Compound, Symmetry, Method, Result
SrCa2Br6, C2/m, HSE06, computed E_gap 5.7 eV
beryllium silicon nitride (BeSiN2), P-42c, DD-RSH-CAM, computed E_gap 5.7 eV
CaIr2P2, P3221, HSE06+SOC, thermoelectric power of the undoped crystal parallel to the a axis at 300 K -296 uV/K; thermoelectric power of the undoped crystal parallel to the a axis at 600 K -209 uV/K; thermoelectric power of the undoped crystal parallel to the a axis at 900 K -174 uV/K; intrinsic c-axis thermopower at 300 K 323 uV/K; intrinsic c-axis thermopower at 600 K 137 uV/K; intrinsic c-axis thermopower at 900 K 61 uV/K
HfZr2IrCu2Al3, Amm2, r2SCAN, principal EFG component Vzz at the Hf site -11.7 ×10²¹ V/m²; magnitude of the Hf quadrupole coupling constant 953 MHz; highest NQR transition frequency for Hf 202 MHz; principal EFG component Vzz at the Zr site -4.83 ×10²¹ V/m²; electric field gradient asymmetry η at the zirconium nucleus 0.06